Y_Ba (site 1 of 3) in hexagonal perovskite Ba5Ta4O15 (1 in 5) was studied in BLYP, where its calculated electronic gap between occupied and empty levels equals 0.000 eV.
The (100) surface of Li5CuO4 (C2/m) (4.5 Å film) was studied in PBEsol+DMFT, where its long-time d-shell moment in the paramagnet (maximum over sites) equals 0.023 μB and its largest instantaneous d-electron local moment equals 0.787 μB.
Within DFT-r2SCAN, monoclinic Y3Zr3SbAs5 (Cm) is found to have a V/N of 23.0 Å3/atom.
Within DFT-r2SCAN, tetragonal Hf3NbRh2 (P4/mmm) is found to have a Hf 5d orbital occupancy per atom of 2.9, a normalized first moment of the occupied Hf 5d projected density of states about EF of -2.53 eV, a Nb 4d orbital occupancy per atom of 4.4, a normalized first moment of the occupied Nb 4d projected density of states about EF of -1.60 eV, a Rh 4d orbital occupancy per atom of 8.3 and a normalized first moment of the occupied Rh 4d projected density of states about EF of -3.30 eV.
tetragonal SrPtZn (P4/nmm) was studied in DFT-r2SCAN, where its D(EF) equals 0.23 per eV per atom.
Within r2SCAN with HSE06 band edges, N on P's site in SrGe2P2 (P42mc) (in the growth that favours it most) is found to have a formation energy at the VBM for charge state 0 of 1.80 eV.
Within r2SCAN+SOC, rhombohedral Ta2PtAl3 (R-3m) is found to have a V/N of 15.4 Å3/atom.
Within r2SCAN + spin-orbit coupling, valence-band holes in orthorhombic BaCu2P4 (Fddd) (remark: The undoped crystal's own electrons and holes change the coefficient by 10 μV/K or more up to 10²¹ per cm³ at 300 K, up to 10²¹ at 600 K and up to 10²¹ at 900 K, and the second set's often at heavier doping and lower temperature too. Those values, of which some even have their sign reversed, hang on the overlap, and on giving electrons and holes the same relaxation time. r2SCAN can close a real gap. HSE06 gives these bands no gap) is found to have a thermopower at 300 K for a doping level of 1e+18 cm⁻³ of -1 μV K⁻¹, a thermopower at 300 K for a doping level of 1e+19 cm⁻³ of -1 μV K⁻¹, a thermopower at 300 K for a doping level of 1e+20 cm⁻³ of 3 μV K⁻¹ and a thermopower at 300 K for a doping level of 1e+21 cm⁻³ of 19 μV K⁻¹.